Computed values

Q: What does DFT-PBEsol give for TbTeF (P4/nmm, no. 129)?
A: The volume of the unit cell is 121.5 Å³, the number of atoms in the cell is 6 and the volume per atom is 20.25 Å³.

Q: What does DFT-PBEsol give for Zn4SnPbTe8 (Amm2, no. 38)?
A: The volume of the unit cell is 863.7 Å³ and the number of atoms in the cell is 28.

Q: What does revPBE give for brucite magnesium hydroxide (P-3m1, no. 164)?
A: The volume of the unit cell is 51.95 Å³, the number of atoms in the cell is 5 and the volume per atom is 10.39 Å³.

Q: What does DFT-PBE give for Cd2InN (Cmcm, no. 63)?
A: The volume of the unit cell is 332.7 Å³ and the number of formula units Z is 4.

Q: What does r²SCAN-L give for Mn3Si (Pm-3n) (remark: doubtful)?
A: The volume of the unit cell is 87.21 Å³ and the number of atoms in the cell is 8.

Q: What does vdW-DF give for Ca3Hf2SnN6 (C2/m)?
A: The volume of the unit cell is 330.9 Å³ and the number of atoms in the cell is 24.

Q: What does DFT-PBEsol give for Sr2Li2HfSe5 (C2/m, no. 12)?
A: The volume of the unit cell (Z = 2) is 472.2 Å³.

Task: estimate the hybrid DFT (HSE06) result for RhCu5 (P4/mmm, no. 123).
Answer: volume of the unit cell 73.76 Å³ and number of formula units Z 1

Task: estimate the DFT (r2SCAN) result for HoZnSiH (P4/nmm).
Answer: volume of the unit cell (8 atoms) 115.2 Å³

Task: estimate the DFT (r2SCAN) result for L12 Ni3Ge.
Answer: volume of the unit cell (Z = 1) 44.08 Å³ and volume per atom 11.02 Å³

Task: estimate the r²SCAN+SOC result for NbWMo2 (F-43m, no. 216).
Answer: volume of the unit cell 259.2 Å³ and number of formula units Z 4

Task: estimate the r²SCAN+rVV10 result for Al2B (P-3m1).
Answer: volume of the unit cell (Z = 1) 42.13 Å³ and volume per atom 14.04 Å³

Task: estimate the DFT-PBEsol result for TaCo3 (Fmmm, no. 69) (remark: doubtful: it relaxed to a cell whose proportions differ from the given one's by over 8%).
Answer: volume of the unit cell 188.3 Å³ and number of formula units Z 4

Q: What does r²SCAN+D3(BJ)+SOC give for ordered Ba0.75Ca0.25S (Cmmm, no. 65)?
A: The volume of the unit cell (16 atoms) is 482.7 Å³.

Task: estimate the DFT (r2SCAN) result for MgZrFe4 (F-43m).
Answer: volume of the unit cell 345.6 Å³ and number of formula units Z 4

Q: What does WC give for zincblende scandium nitride?
A: The volume of the unit cell is 113.3 Å³ and the number of atoms in the cell is 8.